Computed values

## TaCo2Al3 [P4/mmm]
r2SCAN results
conventional cell volume (Z = 1): 77.76 Å³

## Cd2PbSnS4 [Cmmm]
PET-OMAD-S (machine-learned potential) results
unit cell volume (16 atoms): 354.1 Å³
volume per atom: 22.13 Å³

## SnSr4S5 [I4]
HSE06 results
unit cell volume (Z = 2): 542.8 Å³

## chalcopyrite CuGaTe2 [I-42d]
BEEF-vdW results
cell volume V: 465.8 Å³
number of atoms in the cell: 16

## AlAs [Cmc21]
GFN1-xTB (tight binding) results
volume of the unit cell (Z = 4): 173.5 Å³

## V [Im-3m]
PET-OMAD-S (machine-learned potential) results
cell volume V: 25.88 Å³
number of atoms in the cell: 2

## AgCrO2 [Cmcm]
HSE06 results
conventional cell volume: 191.5 Å³
number of atoms in the cell: 16
volume per atom: 11.97 Å³

## Y3Ir2Au [P4/mmm]
HSE06 results
conventional cell volume (6 atoms): 125.3 Å³